Simulation summary

We ran HSE06 + SOC on holes in zinc-blende ZnSe (space group F-43m) and found that its thermopower S with 1e+18 carriers/cm³ at 600 K is 596 μV K⁻¹, its thermopower S with 1e+19 carriers/cm³ at 600 K is 399 μV K⁻¹, its thermopower S with 1e+20 carriers/cm³ at 600 K is 213 μV K⁻¹ and its thermopower S with 1e+21 carriers/cm³ at 600 K is 86 μV K⁻¹.
We ran r²SCAN on the (110) surface of Al3B4EuO12 (space group C2) (O termination above O and Al, from the bulk band edges) and found that its E_vac − E_CBM is 7.00 eV.